{"formula": "Y2NiO4", "sg": "I4/mmm", "xc": "PET-OMat-S (machine-learned potential)", "unit cell volume (14 atoms) [Å³]": 171.3}
{"formula": "GaN6Sc5", "sg": "P2/m, no. 10", "xc": "r2SCAN meta-GGA", "unit cell volume [Å³]": 134.0, "number of formula units Z": 1}
{"formula": "LiHfPd2Sb2", "sg": "I-42d", "xc": "DFT (PBE)", "unit cell volume (24 atoms) [Å³]": 505.9, "volume per atom [Å³]": 21.08}
{"formula": "Ge4PdZr", "sg": "P2/m, no. 10", "xc": "DFT (PBEsol)", "unit cell volume [Å³]": 108.4, "number of atoms in the cell": 6}
{"formula": "AlGa3N6Sc2", "sg": "C2/m, no. 12", "xc": "r²SCAN+SOC", "unit cell volume (24 atoms) [Å³]": 237.4, "volume per atom [Å³]": 9.891}
{"formula": "ClHOSr", "sg": "P63mc, no. 186", "xc": "DFT (PBEsol)", "unit cell volume (Z = 2) [Å³]": 144.5}
{"formula": "Hg3Na16Te8", "sg": "I4/mmm, no. 139", "xc": "r²SCAN+rVV10", "unit cell volume [Å³]": 1608, "number of atoms in the cell": 54, "volume per atom [Å³]": 29.77}
{"formula": "NaYO2", "sg": "I41/amd", "xc": "MACE-MPA-0 (machine-learned potential)", "unit cell volume [Å³]": 225.1, "number of formula units Z": 4}
{"formula": "KEuPSe4", "sg": "P21/m", "xc": "DFT (PBEsol)", "unit cell volume [Å³]": 394.5, "number of formula units Z": 2}
{"formula": "PbS3Se2Zn4", "sg": "Imm2, no. 44", "xc": "PET-OMat-S (machine-learned potential)", "unit cell volume (20 atoms) [Å³]": 482.9}
{"formula": "Ca4Se3Te", "sg": "I4/mmm, no. 139", "xc": "DFT (PBEsol)", "unit cell volume [Å³]": 428.9, "number of formula units Z": 2}
{"formula": "InSc6Zn2", "sg": "Immm, no. 71", "xc": "r2SCAN meta-GGA", "unit cell volume [Å³]": 794.5, "number of formula units Z": 4}
{"formula": "AuI4Sb", "sg": "C2/c, no. 15", "xc": "r²SCAN+rVV10", "unit cell volume (24 atoms) [Å³]": 1091, "volume per atom [Å³]": 45.44}
{"formula": "HgMo6Se8", "sg": "R-3, no. 148", "xc": "r2SCAN meta-GGA", "unit cell volume (hexagonal axes) [Å³]": 970.2, "number of atoms in the cell": 45}
{"formula": "CdTe4Zn3", "sg": "I-42m, no. 121", "xc": "r2SCAN meta-GGA", "unit cell volume [Å³]": 481.6, "number of formula units Z": 2}
{"formula": "iron", "sg": "Fm-3m, no. 225", "xc": "DFT (PBEsol)", "remark": "doubtful", "unit cell volume [Å³]": 39.40, "number of atoms in the cell": 4, "volume per atom [Å³]": 9.850}
{"formula": "indium", "sg": "Fm-3m, no. 225", "xc": "PET-MAD-S 1.6 (machine-learned potential)", "unit cell volume (4 atoms) [Å³]": 104.0}
{"formula": "orthorhombic platinum silicide", "xc": "PET-OMAD-S (machine-learned potential)", "unit cell volume [Å³]": 118.9, "number of formula units Z": 4}
{"formula": "Pb4SeSnTe4", "sg": "C2/m, no. 12", "xc": "GFN1-xTB (tight binding)", "unit cell volume [Å³]": 562.7, "number of formula units Z": 2, "volume per atom [Å³]": 28.14}
{"formula": "Rh7Sn", "sg": "Fm-3m, no. 225", "xc": "r2SCAN meta-GGA", "unit cell volume [Å³]": 459.6, "number of atoms in the cell": 32}
{"formula": "HfLa2O4Te", "sg": "P4/mmm, no. 123", "xc": "DFT (PBE)", "unit cell volume (Z = 1) [Å³]": 141.3}
{"formula": "AuCuMg2", "sg": "Fm-3m, no. 225", "xc": "r2SCAN meta-GGA", "unit cell volume [Å³]": 261.3, "number of formula units Z": 4}
{"formula": "AlB3P2Sb2", "sg": "Cmm2, no. 35", "xc": "PET-OMat-S (machine-learned potential)", "unit cell volume [Å³]": 275.9, "number of atoms in the cell": 16, "volume per atom [Å³]": 17.25}
{"formula": "LiSrBi", "sg": "P63/mmc", "xc": "r2SCAN meta-GGA", "unit cell volume [Å³]": 177.4, "number of formula units Z": 2, "volume per atom [Å³]": 29.57}
{"formula": "NaSn2Te3", "sg": "Pnma, no. 62", "xc": "r²SCAN+rVV10", "unit cell volume [Å³]": 743.8, "number of formula units Z": 4}
{"formula": "Ag2CuSbTe4", "sg": "I-42m", "xc": "PET-OMAD-S (machine-learned potential)", "unit cell volume (Z = 2) [Å³]": 487.7}
{"formula": "AgCaCl4Cu", "sg": "P4122, no. 91", "xc": "r2SCAN meta-GGA", "unit cell volume [Å³]": 653.5, "number of formula units Z": 4}
{"formula": "Br3CaCl2Li", "sg": "Ima2, no. 46", "xc": "HSEsol", "unit cell volume [Å³]": 786.5, "number of atoms in the cell": 28, "volume per atom [Å³]": 28.09}
{"formula": "IrTi3Zr2", "sg": "R-3m, no. 166", "xc": "HSE06 hybrid DFT", "unit cell volume (hexagonal axes, 18 atoms) [Å³]": 327.7}
{"formula": "NbTa", "sg": "P4/mmm", "xc": "TPSS", "unit cell volume (2 atoms) [Å³]": 36.78, "volume per atom [Å³]": 18.39}
{"formula": "CrZn3P4", "sg": "Pca21", "xc": "r²SCAN+rVV10", "unit cell volume [Å³]": 529.6, "number of atoms in the cell": 32}
{"formula": "Tl2CaF4", "sg": "I4/mmm", "xc": "DFT (PBEsol)", "unit cell volume (14 atoms) [Å³]": 265.8}